Simulation summary

Formula & Space group & Functional & Result \\
\hline
RbTbTe2 & R-3m & r2SCAN+rVV10 & mean Bader charge on rubidium atoms 0.78 e; mean Bader charge on terbium atoms 1.80 e; mean Bader charge on tellurium atoms -1.29 e \\
triclinic InCs3P2 & P-1 & r2SCAN+rVV10 & mean Bader charge on cesium atoms 0.70 e; mean Bader charge on indium atoms 0.67 e; mean Bader charge on phosphorus atoms -1.39 e \\
monoclinic IrBiO4 & P2_1/c & r2SCAN & mean Bader charge on bismuth atoms 2.10 e; mean Bader charge on iridium atoms 2.00 e; mean Bader charge on oxygen atoms -1.02 e \\
Ru3AuAl4 & Pmmm & r2SCAN & mean Bader charge on ruthenium atoms -2.16 e; mean Bader charge on gold atoms -1.73 e; mean Bader charge on aluminum atoms 2.05 e \\
Pd15Cu4Au & P4/mmm & r2SCAN & mean Bader charge on palladium atoms -0.07 e; mean Bader charge on copper atoms 0.31 e; mean Bader charge on gold atoms -0.16 e \\
monoclinic EuNa2IO6 & P2_1/c & r2SCAN & mean Bader charge on sodium atoms 0.89 e; mean Bader charge on europium atoms 2.14 e; mean Bader charge on iodine atoms 3.70 e; mean Bader charge on oxygen atoms -1.27 e \\
monoclinic LaSBr & P2_1/c & r2SCAN+rVV10 & mean Bader charge on lanthanum atoms 1.97 e; mean Bader charge on sulfur atoms -1.24 e; mean Bader charge on bromine atoms -0.73 e \\
SrHfNi10 & Pmmm & r2SCAN & mean Bader charge on strontium atoms 1.29 e; mean Bader charge on hafnium atoms 1.82 e; mean Bader charge on nickel atoms -0.31 e \\
tetragonal AlCoZr4 & P4/mcc & r2SCAN & mean Bader charge on zirconium atoms 0.78 e; mean Bader charge on cobalt atoms -1.84 e; mean Bader charge on aluminum atoms -1.26 e \\
tetragonal PtRuScY & P4mm & r2SCAN & mean Bader charge on yttrium atoms 1.61 e; mean Bader charge on scandium atoms 1.59 e; mean Bader charge on ruthenium atoms -1.55 e; mean Bader charge on platinum atoms -1.64 e \\
monoclinic Al7Zn3 & C2/m & r2SCAN & mean Bader charge on zinc atoms -0.56 e; mean Bader charge on aluminum atoms 0.24 e \\
triclinic C16H17N3O2 & P-1 & r2SCAN+rVV10 & mean Bader charge on carbon atoms 0.25 e; mean Bader charge on hydrogen atoms 0.15 e; mean Bader charge on oxygen atoms -1.28 e; mean Bader charge on nitrogen atoms -1.33 e \\